Task: estimate the the study of a defect (r2SCAN+rVV10, against HSE06's band edges, with one trapped carrier's self-interaction removed) result for a K atom occupying a Zn lattice site in ordered Cd0.5Zn0.5Te0.25Se0.75 in C2.
Answer: ΔEf of the defect at midgap under optimal growth conditions for its formation 1.75 eV and ΔHf of the defect at EF = E_VBM + Eg/2 on its energetically preferred site, in its most favorable growth limit 1.75 eV